Computed values

compound & space group & functional & remark & net magnetic moment [μB per formula unit] \\
\hline
Ba3WN3 & P6_3/m, #176 & r2SCAN meta-GGA & - & 0.00 \\
CrSn2 & P6_222, #180 & TASK & another spin order may be lower & 4.18 \\